| formula | symmetry | system | method | share of the heat-carrying phonons' scattering that is by four-phonon collisions at 300 K by the Boltzmann equation in HSE06 [%] | free path beyond which half of the heat is carried at 300 K by the Boltzmann equation in HSE06 [nm] |
|---|---|---|---|---|---|
| tetragonal CuY5S4 | I4/m, No. 87 | temperature: 300 | HSE06 | 8.8 | 110.9 |